First-principles data

Formula, Space group, Method, Remark, Result
Ca2Be7N6, "R3, no. 146", r²SCAN, -, magnetic moment 0.00 μB per formula unit
Mg3Fe2O4(OH)4, P-3m1, r²SCAN+rVV10, -, magnetic moment 0.00 μB/formula unit
Ba2PtAg, "Pmn2_1, no. 31", r²SCAN, -, magnetic moment 0.00 μB/formula unit
Zr3IrCo2, "P-3m1, no. 164", r²SCAN, another spin order may be lower, magnetic moment per formula unit 2.81 μB
Hf3Al, "P6_3/mmc, no. 194", r²SCAN+rVV10, -, total magnetic moment 0.00 μB per formula unit
Zn8Ga15Ge8SbN32, I-4, r²SCANh, -, magnetic moment per formula unit 0.00 μB
ZnInPS, "R3m, no. 160", r²SCAN, -, total spin moment 0.00 μB per formula unit
Zn2MnWO6, "R3, no. 146", r²SCAN+U, -, total spin moment 0.00 μB/formula unit
UBiTe, P4/nmm, LDA, -, total magnetic moment per formula unit 2.57 μB
Co5NiGeSi, P21/m, r²SCAN, -, net magnetic moment 7.71 μB/formula unit
TiIr3O8, "Immm, no. 71", r²SCAN, -, magnetic moment 0.00 μB per formula unit
Cr5B3, "I4/mcm, no. 140", BEEF-vdW, -, magnetic moment per formula unit 0.00 μB